CuGd2O4 in No. 139 was studied in DFT-r2SCAN, where its volume of the conventional unit cell (Z = 2) equals 178.6 Å³.
Within SevenNet-0 (machine-learned potential), RhY2Zn6 in No. 164 is found to have a unit cell volume (Z = 1) of 163.3 Å³ and a volume per atom of 18.15 Å³.
Within DFT-PBEsol, P2S3Zr3 in No. 189 is found to have a cell volume of 153.0 Å³, a number of formula units Z of 1 and a volume per atom of 19.13 Å³.
Within PET-OMat-S+D3(BJ) (machine-learned potential), Al2AsP in No. 160 is found to have a conventional cell volume (hexagonal axes) of 257.6 Å³ and a number of formula units Z of 3.
B6Cr2Sc in No. 191 was studied in DFT-HSE06, where its cell volume V (18 atoms) equals 153.3 Å³.
half-Heusler NiSbSc was studied in DFT-PBEsol, where its cell volume equals 219.2 Å³ and its number of atoms in the cell equals 12.
Within DFT-PBE, cotunnite-type Cl2Eu is found to have a cell volume V (12 atoms) of 312.7 Å³.
kesterite Ag2S4SiZn was studied in DFT-HSE06, where its unit cell volume (Z = 2) equals 337.2 Å³.
Within rMS-RPBEl, Al2O3 in No. 160 is found to have a unit cell volume (hexagonal axes, 15 atoms) of 139.3 Å³.
Within HISS+SOC, Al3W in No. 221 is found to have a cell volume V (4 atoms) of 59.41 Å³ and a volume per atom of 14.85 Å³.
Within r2SCAN+rVV10, AgLi2P2Y in No. 156 is found to have a cell volume (Z = 1) of 100.0 Å³ and a volume per atom of 16.67 Å³.
Within DFT-r2SCAN, HgMgS3Zn in No. 8 is found to have a cell volume (Z = 4) of 543.9 Å³ and a volume per atom of 22.66 Å³.
BiPd3 in No. 51 was studied in DFT-r2SCAN, where its unit cell volume equals 276.5 Å³ and its number of formula units Z equals 4.
Within DFT-PBE, HfO6V2 in No. 5 is found to have a unit cell volume of 370.8 Å³ and a number of formula units Z of 2.
Within DFT-r2SCAN, Sc2ZrAlC in P4/mmm is found to have a cell volume of 91.31 Å³ and a number of formula units Z of 1.
AuNiZn2 in No. 139 was studied in DFT-r2SCAN, where its conventional cell volume (Z = 2) equals 108.5 Å³.
BaPt5In2 in Pnnm was studied in DFT-r2SCAN, where its unit cell volume (Z = 2) equals 325.1 Å³.
Ac2I2Si in No. 166 was studied in r2SCAN+D4, where its conventional cell volume (hexagonal axes) equals 616.5 Å³ and its number of atoms in the cell equals 15.
Within DFT-PBEsol, Al2Cu2Ni in No. 160 is found to have a volume of the unit cell (hexagonal axes) of 188.2 Å³ and a number of formula units Z of 3.
Li2O3Ti in No. 9 was studied in DFT-PBE, where its unit cell volume (24 atoms) equals 274.1 Å³.
Ca11Pb2Ge17O48 in P1 was studied in DFT-HSE06, where its unit cell volume (78 atoms) equals 932.1 Å³.
Within DFT-PBEsol, NaLiSnO3 in C2 is found to have a volume of the conventional unit cell (24 atoms) of 323.4 Å³.
Cu3TaTi2 in No. 47 was studied in DFT (LDA), where its unit cell volume (6 atoms) equals 81.15 Å³.
As2CdMgRb2 in No. 115 was studied in DFT-PBEsol, where its volume of the conventional unit cell equals 170.0 Å³, its number of atoms in the cell equals 6 and its volume per atom equals 28.33 Å³.